compound & space group & functional & result \\
\hline
LiUSiO$_{5}$ & No. 14 & r2SCAN & unit-cell volume 443.5 Å³; number of formula units Z 4 \\
AlB2P2Sb & P3m1 & PBE+D3(BJ) & volume of the unit cell 99.41 Å³; number of atoms in the cell 6; volume per atom 16.57 Å³ \\
Zr$_{6}$ReOs$_{2}$ & No. 139 & revTPSS & unit-cell volume 340.0 Å³; number of formula units Z 2; volume per atom 18.89 Å³ \\
Li$_{4}$Cu$_{2}$Te$_{3}$ & No. 139 & r2SCAN+rVV10 & unit-cell volume (Z = 2) 376.4 Å³ \\